DFT results

Magnéli phase V5O9 (P-1) was studied in DFT-LDA, where its magnetic moment per atom equals 0.11 Bohr magnetons per atom.